First-principles data

DFT-r2SCAN run on BaSeO3 in P21/m, (001) surface, ending in O over Se finished: isotropic part of the surface stress tensor (positive for tension) = 0.5 N/m
DFT-r2SCAN run on (110)-oriented MgNi2O4 surface in I41/a, top layer half a plane of Mg, then O finished: isotropic part of the surface stress tensor (positive for tension) = 1.5 N/m